Simulation summary

r²SCAN predicts that monoclinic Zn₂TiF₈ in C2/m (T = 300 K) has an a-axis lattice thermal conductivity of 2.6 W/(m·K), a κ_lat (b axis) of 3.8 W/(m·K) and a κ_L along c of 2.8 W/(m·K). r²SCAN+U gives monoclinic manganic fluoride (MnF₃) in C2/c (T = 600 K) an a-axis lattice thermal conductivity of 2.4 W/(m·K), a κ_lat (b axis) of 1.9 W/(m·K) and a κ_L along c of 2.6 W/(m·K). r²SCAN predicts that Sr3TiGe2O9 in P-3m1 (at 600 K) has a lattice component of thermal conductivity (κ_l) of 4.5 W/(m·K), a κ_L (isotopically pure) of 4.5 W/(m·K), a lattice thermal conductivity of a polycrystal with 100 nm grains of 4.0 W/(m·K), a thermal diffusivity of the lattice of 1.3 mm²/s, an isochoric heat capacity per unit volume of 3.43 MJ/(m³ K) and a heat-capacity-weighted anharmonic phonon linewidth as a percentage of frequency of 5.9. r²SCAN predicts that KLa2NbO6 in C2/m (at 600 K) has an a-axis lattice thermal conductivity of 2.3 W/(m·K), a κ_lat (b axis) of 2.6 W/(m·K) and a κ_L along c of 1.9 W/(m·K).